- Hf₂WNi₄Ge₄ (Immm, #71): GGA-PBEsol cell volume V (22 atoms) 309.3 Å³, volume per atom 14.06 Å³
- Y₃ScGe₂C (Immm, #71): r²SCAN volume of the conventional unit cell (14 atoms) 312.1 Å³